Simulation summary

LuHfN2 in R-3m was studied in GGA-PBEsol, where its unit cell volume (hexagonal axes, Z = 3) equals 144.5 Å³ and its volume per atom equals 12.04 Å³. the yttrium indium nitride Y2InN3 in I4/mmm, tetragonal was studied in r²SCAN, where its conventional cell volume (Z = 2) equals 168.9 Å³. SrBe13 intermetallic in Fm-3c, cubic was studied in r²SCAN, where its unit-cell volume equals 1131 Å³, its number of formula units Z equals 8 and its volume per atom equals 10.10 Å³. Within PBE+D3(BJ), the indium sulfide InS in C2/m, monoclinic is found to have a unit cell volume (Z = 4) of 183.9 Å³. Within PET-OMAD-S (machine-learned potential), the hafnium zirconium nitride HfZr3N in Pm-3m, cubic is found to have a volume of the unit cell (5 atoms) of 91.07 Å³ and a volume per atom of 18.21 Å³. Y12Co6Al intermetallic in Im-3, cubic was studied in r²SCAN, where its volume of the conventional unit cell (38 atoms) equals 916.6 Å³ and its volume per atom equals 24.12 Å³. Within mBEEF, the magnesium lanthanum palladium silicide MgLaPdSi2 in I-4m2, tetragonal is found to have a volume of the conventional unit cell (Z = 2) of 189.7 Å³ and a volume per atom of 18.97 Å³. Sc2Pt2In intermetallic in Immm, orthorhombic was studied in r²SCAN, where its unit cell volume equals 193.0 Å³ and its number of atoms in the cell equals 10. the indium titanium fluoride InTiF4 in P-43m, cubic was studied in GGA-PBE, where its unit cell volume (6 atoms) equals 141.3 Å³. δ-MoN in P63mc, hexagonal was studied in DFT-LDA, where its cell volume V equals 155.3 Å³ and its number of formula units Z equals 8. Ba3SeO6 in R-3, rhombohedral was studied in r²SCAN, where its unit cell volume (hexagonal axes) equals 475.2 Å³ and its number of atoms in the cell equals 30. Within r²SCAN, LaScO3 in C2/m is found to have a unit cell volume (20 atoms) of 291.0 Å³. Within MACE-MPA-0+D3(BJ) (machine-learned potential), PbAsO2I in Cmcm, orthorhombic is found to have a unit cell volume (Z = 4) of 411.6 Å³. the calcium zinc oxide CaZn3O4 in Cm, monoclinic was studied in r²SCAN, where its cell volume (Z = 2) equals 210.5 Å³. zinc-blende AlP in F-43m, cubic was studied in GGA-PBE, where its unit-cell volume equals 166.9 Å³, its number of formula units Z equals 4 and its volume per atom equals 20.86 Å³. Within PET-OMat-S (machine-learned potential), Fe3Ni intermetallic in P2/m, monoclinic is found to have a volume of the conventional unit cell of 45.93 Å³, a number of atoms in the cell of 4 and a volume per atom of 11.48 Å³.